Simulation summary

ZrPdSi in Pnma, orthorhombic, neutral Ag in an interstitial position, 24-atom cell by r²SCAN -> maximum host-atom displacement 0.449 Å